Calculated properties

GeS monolayer in contact with W(111) / r2SCAN+rVV10 with HSE06 band edges (remark: the sheet didn't stay whole; this method failed a lab check: a barrier's change between two contacts, against spectra) / electron barrier: 1.163 eV / hole barrier: 1.237 eV
CsKVS3 (space group #12) / r2SCAN+rVV10 / energy of formation: -1.41 eV per atom
PtF5 (space group #15) / r2SCAN+rVV10 / sizes of spin moments (with spin-orbit coupling, Pt): 0.30 μB
Ta5VRu4 (space group #123) / DFT (r2SCAN) / magnetisation: 0.056 T / spin polarisation at Fermi level: -13 %
Au5In (space group Cmmm) / DFT (r2SCAN) / interband ε2 (0.5 eV): 48 / interband ε2 (0.75 eV): 54 / interband ε2 (1 eV): 19 / interband ε2 (1.25 eV): 9.1 / interband ε2 (1.5 eV): 5.9 / interband ε2 (2 eV): 7.7
ordered Hf0.5Zr0.5O2 (space group #7), Al_Hf–W_Hf, modeled as an ordered alloy / DFT (r2SCAN) (remark: some electrons of Al_Hf–W_Hf(-4) may be the host's own; Al_Hf–W_Hf(-4) may not be converged) / transition level above valence band (-2/-4): 4.27 eV
LiB13C2 (space group #74), point defect Al_C / r2SCAN with HSE06 band edges / unpaired electrons (charge +1): 0.00 / unpaired electrons (charge 0): 1 / unpaired electrons (charge -1): 0.00
hydrodresserite (BaAl2(CO3)2(OH)4·3H2O) / r2SCAN+rVV10 / energy above hull: 0.0 meV/atom / cohesive energy: 4.85 eV/atom / density: 2.93 g/cm³ [experiment: density = 2.8 g/cm³ (hydrodresserite)]
CuInSe2(101)/WSe2(0001) / r2SCAN+rVV10 / work of separation: 0.220 J/m² / shortest distance across: 3.41 Å / interface dipole: 0.0459 eV
BiFeF6 (space group R-3) / r2SCAN+U / shear modulus: 18.2 GPa / Young's modulus: 39.0 GPa / Poisson ratio: 0.07 / density: 5.17 g/cm³ / hydrostatic bulk modulus: 11.6 GPa / universal anisotropy index: 6.5
RhSn4 (space group #68) / DFT (r2SCAN) / states at the Fermi level per eV per atom of its element (Rh 4d): 0.27 / states at the Fermi level per eV per atom of its element (Sn 5s): 0.076 / states at the Fermi level per eV per atom of its element (Sn 5p): 0.33
Mg2Ge3O8 (100) (space group #12), Mg termination above 4 O, from the bulk band edges / DFT (r2SCAN) / surface electron affinity: 1.58 eV